DFT results

1. cubic calcium fluosilicate (space group Fm-3m), neutral missing Ca atom, 32-atom cell: r2SCAN meta-GGA net spin magnetic moment per cell 2 μB, largest on-site spin moment 0.205 μB